Simulation summary

DFT (r2SCAN) run on CsRbTl2F4 (P2/m) finished: distance to the convex hull = 42 meV atom⁻¹, cohesive energy (E_coh) = 3.47 eV/atom, volumetric mass density = 6.31 g/cc, E_form (SOC) = -2.286 eV/atom
r2SCAN+rVV10 run on LiInP2Se6 (C2) finished: distance to the convex hull = 0.0 meV atom⁻¹, cohesive energy (E_coh) = 3.29 eV/atom, volumetric mass density = 4.49 g/cc
DFT (r2SCAN) run on ferroelectric LiNbO3 (R3c) finished: distance to the convex hull = 0.0 meV atom⁻¹, cohesive energy (E_coh) = 6.10 eV/atom, volumetric mass density = 4.64 g/cc; vs observed: density 4.7 g/cm³ (single crystal, Li-deficient)
DFT (r2SCAN) run on YAuOSe (Cmme) finished: distance to the convex hull = 59 meV atom⁻¹, cohesive energy (E_coh) = 5.34 eV/atom, volumetric mass density = 8.41 g/cc, E_form (SOC) = -2.105 eV/atom
r2SCAN+U run on GdYFe2O6 (Pmc2_1) finished: distance to the convex hull = 1 meV atom⁻¹, volumetric mass density = 6.60 g/cc
r2SCAN+rVV10 run on C15H11NO3 (P-1) finished: distance to the convex hull = 173 meV atom⁻¹, cohesive energy (E_coh) = 5.38 eV/atom, volumetric mass density = 1.55 g/cc
r2SCAN+rVV10 run on C4H14Cl2N2OV (C2/c) finished: distance to the convex hull = 117 meV atom⁻¹, cohesive energy (E_coh) = 4.01 eV/atom, volumetric mass density = 1.63 g/cc
r2SCAN+rVV10 run on KAgCl4 (C2/c) finished: distance to the convex hull = 30 meV atom⁻¹, cohesive energy (E_coh) = 2.67 eV/atom, volumetric mass density = 3.05 g/cc
DFT (r2SCAN) run on Sr2Ca(BO3)2 (R-3m) finished: distance to the convex hull = 30 meV atom⁻¹, cohesive energy (E_coh) = 6.27 eV/atom, volumetric mass density = 3.91 g/cc
r2SCAN+rVV10 run on C6H4CuN4O2 (P2_1/c) finished: distance to the convex hull = 313 meV atom⁻¹, cohesive energy (E_coh) = 5.07 eV/atom, volumetric mass density = 2.15 g/cc
r2SCAN+rVV10 run on BaMg2MnSe4 (Cmcm) finished: distance to the convex hull = 83 meV atom⁻¹, cohesive energy (E_coh) = 4.01 eV/atom, volumetric mass density = 4.74 g/cc
DFT (r2SCAN) run on Sr5Ga2F16 (Ccce) finished: distance to the convex hull = 4 meV atom⁻¹, cohesive energy (E_coh) = 5.04 eV/atom, volumetric mass density = 4.33 g/cc